PBE+D3, averaged at 300 K gives the bismuth chloride BiCl [C2/m] a ⟨mh*⟩ of 0.31 m0.
DFT (r2SCAN) predicts that the lutetium gold silicide LuAu2Si2 [I4/mmm] has an enthalpy of formation of -0.47 eV atom⁻¹.
r2SCAN+rVV10 predicts that monoclinic NiTa2Se5 has a net spin moment of 0.00 μB per atom.
DFT (PBEsol) predicts that CsAu intermetallic [Pm-3m] has a directionally averaged hole effective mass (harmonic mean) of 0.137 m0.
DFT (r2SCAN) gives the magnesium iron fluoride Mg2FeF6 [Fm-3m] a volume of 11.4 Å3/atom.
r2SCAN, from the optical spectrum gives HfGeS [P4/nmm] (wavelength: 633, thickness: 10) a free-carrier plasma frequency ωp of 3.17 eV.
r2SCAN+rVV10 predicts that the cadmium thorium selenide CdThSe3 [Cmcm] has a calculated density of 7.57 g/cc, an energy relative to the most stable decomposition products of 24 meV/atom and an E_coh of 4.65 eV atom⁻¹.
hybrid DFT (HSE06) predicts that NaAg(OH)2 [C2/m] has an energy relative to the most stable decomposition products of 7 meV/atom.
hybrid DFT (HSE06) gives the sodium lanthanum iodide NaLa3I4 [P63mc] a calculated bandgap of 0.00 eV.
DFT (PBEsol) predicts that the hafnium cobalt nickel silicide HfCoNiSi2 [I-4m2] has a N(E) within ~0.4 eV of EF of 0.635 states/eV per atom, a spin polarisation of the electronic states near the Fermi level of 0.77 % and a maximum spin magnetic moment on a single atom of 0.332 μ_B.
GW (G0W0 from LDA) gives tetragonal perovskite PbTiO3 a calculated smallest direct gap of 4.399 eV.
r2SCAN+U fit to orders, Monte Carlo gives the calcium molybdenum fluoride CaMoF6 [Fm-3m] (transition: Néel) a Néel point from a spin-model fit to magnetic orders of 3 K.